Computed values

monoclinic C20H8Se2 (space group P2_1/c) was studied in HSE06+D3, where its unit-cell volume equals 679.1 Å³ and its number of atoms in the cell equals 60.

rhombohedral Cd2Zn3Al (space group R-3m) was studied in PET-MAD-S 1.6 (machine-learned potential), where its conventional cell volume (hexagonal axes, Z = 3) equals 308.7 Å³ and its volume per atom equals 17.15 Å³.

Within r2SCAN0, AgAlTe2 (space group P42/m) is found to have a volume of the conventional unit cell (Z = 2) of 292.6 Å³.

Within PBEsol, tetragonal Ti3Fe2Ga (space group P4/mmm) is found to have a conventional cell volume (6 atoms) of 80.17 Å³.

Within r2SCAN+rVV10+SOC, trigonal HgAsP (space group P3m1) is found to have a volume of the unit cell of 74.36 Å³, a number of formula units Z of 1 and a volume per atom of 24.79 Å³.

Within PBEsol, trigonal Ca2PdAu3Al2 (space group P3m1) is found to have a unit cell volume (Z = 1) of 158.3 Å³.

Within r2SCAN, Sc2Pt8P (space group P4/mmm) is found to have a unit cell volume of 172.4 Å³, a number of formula units Z of 1 and a volume per atom of 15.67 Å³.

Within r2SCAN, orthorhombic Cr3O8 (space group Pnnm) is found to have a volume of the conventional unit cell of 306.5 Å³ and a number of atoms in the cell of 22.